{"formula": "Ag2Al2GeO6", "sg": "C2/m", "case": "p-type transport", "xc": "HSE06+SOC", "thermopower at 600 K for a doping level of 1e+18 cm⁻³ [μV/K]": 720, "thermopower at 600 K for a doping level of 1e+19 cm⁻³ [μV/K]": 522, "thermopower at 600 K for a doping level of 1e+20 cm⁻³ [μV/K]": 324, "thermopower at 600 K for a doping level of 1e+21 cm⁻³ [μV/K]": 132}